Calculated properties

1. SnGeSi6 (Pm): LDA (remark: without LO-TO splitting) highest optical phonon frequency at Γ 501 cm-1
2. PtAl4 (I4/mmm): PET-OMAD-S (machine-learned potential) (remark: without LO-TO splitting) highest optical phonon frequency at Γ 310 cm-1
3. IrGa₂ (C2/m): MACE-MPA-0 (machine-learned potential) (remark: without LO-TO splitting) highest optical phonon frequency at Γ 224 cm-1
4. K₂CaMgSb₂ (P4̄m2): r2SCAN+rVV10 (remark: without LO-TO splitting) highest optical phonon frequency at Γ 230 cm-1